{"compound": "Ba3SrNb2O9", "space_group": "#164", "method": "DFT (r2SCAN)", "bulk modulus K [GPa]": 97}
{"compound": "Y3ZnGa2(110) surface", "space_group": "#123", "system": "7.4-Å-thick slab", "method": "DFT (r2SCAN)", "average nearest-neighbor distance ⟨d_NN⟩ [angstrom]": 3.056, "z_max − z_min of the slab's atomic positions [angstrom]": 5.056, "minimum nearest-neighbour distance [angstrom]": 2.995}
{"compound": "Rb2Se3", "space_group": "Cmc21", "method": "HSE06 + SOC", "intrinsic σ/τ at 900 K [×10¹⁸ per Ω m s]": 0.0010}
{"compound": "Li5BiS4", "space_group": "#71", "method": "r²SCAN shifted to the HSE06 gap", "calculated blueshift of the absorption onset from the bandgap [eV]": 0.27, "direct optical absorption onset E_onset at 10 μm⁻¹ [eV]": 3.69, "direct optical absorption coefficient α at λ = 589 nm [per μm]": 0.00, "ideal PCE at 0.5 μm absorber thickness (direct transitions only) [%]": 7.4}
{"compound": "Mg2In2Br5Cl", "space_group": "#139", "method": "DFT (r2SCAN)", "formation energy from the elements [eV atom⁻¹]": -1.4}
{"compound": "C8H16CuN8Ni", "space_group": "#2", "method": "r²SCAN+rVV10", "hole effective mass at 10° from [11−1] [m₀]": 14, "hole effective mass at 14° from [1−1−1] [m₀]": 34}
{"compound": "Ni2Pt7", "space_group": "Fmmm", "method": "SCAN+rVV10", "remark": "doubtful: it includes the strain energy of another functional's geometry", "formation energy from the elements [eV atom⁻¹]": -0.1}
{"compound": "FeTa2S6", "space_group": "Cm", "system": "at 300 K", "method": "r²SCAN+rVV10", "median velocity of phonons carrying heat along the best-conducting direction [km s⁻¹]": 2.7, "median phonon lifetime (heat-carrying modes, κ_max direction) [ps]": 45}
{"compound": "Sc2PtCuAl4", "space_group": "#38", "method": "DFT (r2SCAN)", "principal component of the electric field gradient at the copper site [×10²¹ V/m²]": 2.79, "asymmetry parameter of the electric field gradient at Cu": 0.30, "Cu quadrupolar coupling constant C_Q (absolute value) [MHz]": 14.8, "max. NQR freq. (Cu) [MHz]": 7.53}
{"compound": "Cd4TeSeS2", "space_group": "#121", "method": "HSE06 + SOC", "thermoelectric power of the undoped crystal at 900 K with density-of-states scattering [μV/K]": -814}
{"compound": "amorphous Si78B12Al10 oxynitride with 20% N", "method": "r²SCAN+rVV10", "remark": "a learned potential made the glass", "high-frequency dielectric constant": 2.50, "ε_static": 4.72}
{"compound": "SiF3", "space_group": "#225", "method": "DFT (r2SCAN)", "remark": "without LO-TO splitting", "highest optical phonon frequency at Γ [cm-1]": 677}
{"compound": "HfSiLuAlOx glass (Hf:Si:Lu:Al = 50:23:16:11)", "method": "r²SCAN+rVV10", "remark": "a learned potential made the glass", "Cahill-Watson-Pohl minimum thermal conductivity at T = 300 K [W/m-K]": 0.88, "Cahill-Pohl minimum thermal conductivity at high temperature [W/m-K]": 0.97, "longitudinal sound velocity [km s⁻¹]": 4.62, "transverse acoustic velocity [km s⁻¹]": 2.50}
{"compound": "Sr2Pt4Zn3Si", "space_group": "#115", "method": "DFT (r2SCAN)", "plasma frequency [eV]": 4.48, "rms electron group velocity at E_F [×10⁵ m/s]": 5.82, "ρλ [×10⁻¹⁶ Ω m²]": 15.4, "ω_p,min [eV]": 2.84, "plasma frequency along the direction where it is highest [eV]": 5.10, "product of bulk resistivity and mean free path (ρ_0λ) along the optimal axis [×10⁻¹⁶ Ω m²]": 12.1}
{"compound": "KYMgSe3", "space_group": "Cmcm", "method": "r²SCAN+rVV10", "hull distance [meV atom⁻¹]": 67, "E_coh per atom [eV atom⁻¹]": 4.33, "density ρ [g/cm^3]": 3.84}
{"compound": "alpha-quartz SiO2", "space_group": "P3221", "system": "interstitial O", "method": "hybrid DFT (HSE06)", "(+/0) charge transition level above the VBM [eV]": 1.04, "(+/0) charge transition level below the CBM [eV]": 6.77, "(0/-) charge transition level above the VBM [eV]": 4.11, "(0/-) charge transition level below the CBM [eV]": 3.70, "(-/2-) charge transition level above the VBM [eV]": 4.86, "(-/2-) charge transition level below the CBM [eV]": 2.95}
{"compound": "Ir2P", "space_group": "#225", "method": "DFT (r2SCAN)", "CIELAB lightness L*": 65, "CIE 1976 a* coordinate": -1, "CIE 1976 b* coordinate": -13, "C*": 13}
{"compound": "amorphous Ge46Se49Te5", "method": "r²SCAN+rVV10", "remark": "a learned potential made the glass; this method failed its lab check; its conductivities tend to be low", "k_AF (T = 600 K) [W/m-K]": 0.190}
{"compound": "Sr8As2P3", "space_group": "Cmmm", "method": "r²SCAN+rVV10", "principal component of the electric field gradient at the arsenic site [×10²¹ V/m²]": -3.93, "asymmetry parameter of the electric field gradient at As": 0.57, "As quadrupolar coupling constant C_Q (absolute value) [MHz]": 29.6, "max. NQR freq. (As) [MHz]": 15.6}
{"compound": "Mo3S4Se2", "space_group": "#156", "method": "rVV10", "frequency of the lowest Γ-point optical mode (negative values denote imaginary frequencies) [cm-1]": 21.19}
{"compound": "hexagonal ZnO(10-10)/trigonal Se(10-10), fit 2", "method": "r²SCAN+rVV10", "interface separation energy [J m⁻²]": 0.444, "minimum atom–atom distance between film and substrate [angstrom]": 2.54, "interfacial dipole energy [eV]": 0.301}
{"compound": "Li6IrO6", "space_group": "#148", "system": "Ir-193 Mossbauer data", "method": "DFT (r2SCAN)", "chemical isomer shift of Ir relative to iridium metal [mm/s]": 0.98}
{"compound": "Cu4SBr3", "space_group": "#31", "method": "hybrid DFT (HSE06)", "calculated band gap [eV]": 0.0}
{"compound": "CaCuSb", "space_group": "#194", "system": "Nd dopant on a Ca site (Nd_Ca)", "method": "r²SCAN with HSE06 band edges", "number of unpaired non-4f electrons (q = +1)": 0.00, "number of unpaired non-4f electrons (q = 0)": 1}
{"compound": "NaAgCl3", "space_group": "#167", "method": "DFT (r2SCAN)", "imaginary part of the interband dielectric function at 0.5 eV": 10, "imaginary part of the interband dielectric function at 0.75 eV": 6.1, "imaginary part of the interband dielectric function at 1 eV": 2.8, "imaginary part of the interband dielectric function at 1.25 eV": 1.7, "imaginary part of the interband dielectric function at 1.5 eV": 1.5, "imaginary part of the interband dielectric function at 2 eV": 2.5}
{"compound": "Hf2NbSb", "space_group": "#123", "system": "Ti dopant on a Nb site (Ti_Nb), site fraction 1/8", "method": "DFT (PBEsol)", "substitution energy [eV]": 0.0}
{"compound": "LaTiNbO6", "space_group": "#5", "method": "DFT (r2SCAN)", "remark": "signs depend on the cell's orientation", "Pockels tensor component r61 [pm/V]": -0.09, "Pockels tensor component r32 [pm/V]": 0.02}
{"compound": "La2Pt6SiB", "space_group": "#107", "method": "DFT (r2SCAN)", "number of 5d electrons per lanthanum atom in filled states": 2.0, "centre of gravity of the occupied La 5d states with respect to the Fermi energy [eV]": -3.82, "number of 4f electrons per lanthanum atom in filled states": 0.2, "centre of gravity of the occupied La 4f states with respect to the Fermi energy [eV]": -2.88, "number of 5d electrons per platinum atom in filled states": 8.9, "centre of gravity of the occupied Pt 5d states with respect to the Fermi energy [eV]": -3.96}
{"compound": "Na2BaRuF8", "space_group": "P2/m", "method": "hybrid DFT (HSE06)", "calculated band gap [eV]": 2.7}
{"compound": "Hf2OS", "space_group": "#194", "method": "WC", "density of electronic states g(E) within roughly 0.2 eV on either side of the Fermi level [states/eV per atom]": 0.362}
{"compound": "Ba5OSe4", "space_group": "#79", "method": "r²SCAN+rVV10", "NN Ba–O separation [angstrom]": 2.51, "NN Ba–Se separation [angstrom]": 3.20}
{"compound": "Ca2AgF6", "space_group": "P-1", "method": "DFT (r2SCAN)", "Pugh's ratio B/G": 2.20, "longitudinal wave speed c_L [km s⁻¹]": 5.28, "shear wave velocity [km s⁻¹]": 2.81, "average sound velocity [km s⁻¹]": 3.14, "T_Debye [K]": 391, "amorphous limit of the lattice thermal conductivity [W/m-K]": 1.1}